KAgClF (space group P6_3mc)
functional: r²SCAN+rVV10
hole mass (in the ab plane): 1.1 m_e
hole mass (along c): 31 m_e